| crystal | space group | system | theory | remark | result |
|---|---|---|---|---|---|
| K2CdSiO4 | I-4, tetragonal | - | r2SCAN+D3(BJ)-ATM | without LO-TO splitting | top zone-centre optical mode 885 1/cm |
| SrGaSbO | P63mc | at 300 K | r2SCAN meta-GGA | - | lattice thermal conductivity κ_L 6.8 W m-1 K-1; k_L (no isotope scattering) 6.8 W m-1 K-1; phonon thermal conductivity for a grain size of 100 nm 4.3 W m-1 K-1; phonon thermal diffusivity 4.3 mm²/s; constant-volume heat capacity 1.59 MJ/(m³ K); specific-heat-weighted anharmonic phonon linewidth in percent of frequency 1.4 |
| CuScSnS4 | Imma, orthorhombic | at 600 K | r2SCAN meta-GGA | - | cutoff frequency for 50% of the phonon heat transport in 100 nm grains 48 1/cm; cutoff frequency for 90% of the phonon heat transport in 100 nm grains 151 1/cm |
| NaLiSn3O7 | P-1 | - | r2SCAN+rVV10 | - | formation energy per atom -1.9 eV atom⁻¹ |
| BaCaZn2In2 | P-3m1, trigonal | - | HSE06 hybrid DFT | - | bulk modulus B 38 GPa |
| Cs9AlO4 | I4/mcm | - | r2SCAN+rVV10 | - | mean Cs Bader volume 73.0 Å3; mean Al Bader volume 3.7 Å3; mean O Bader volume 18.6 Å3 |
| (10-11) La2MgRuO6 surface | R-3, rhombohedral | Mg termination above O, from the bulk band edges | HSE06 hybrid DFT | - | surface IP 3.0 eV |
| Ag2Au9Ga4 | P-3m1, trigonal | - | r2SCAN meta-GGA | - | absorptive part of the interband relative permittivity at 3 eV 6.5; absorptive part of the interband relative permittivity at 5 eV 4.6 |
| Mg2ZnO3 | P-3m1, trigonal | nitrogen-on-oxygen substitution (NO), site 2d at 1/3 2/3 0.83, in the growth that favours it most | r2SCAN with HSE06 band edges | - | formation energy for E_F in the middle of the band gap 2.48 eV |
| CaZn3O4 | P-43m | - | PET-OMAD-S (machine-learned potential) | - | bulk modulus B 122 GPa |
| Ce2BiCuS5 | Pnma | - | r2SCAN meta-GGA | - | effective density of states in the valence band at 300 K 2.9e+20 cm^-3; separation of the two highest valence bands in the VBM spin channel 0.00 eV; energy offset to the valence-band maximum of the other spin channel 0.46 eV |
| Ba5Sr4 | I4/mmm, tetragonal | - | r2SCAN meta-GGA | - | magnetic moment 0.0 μB/atom |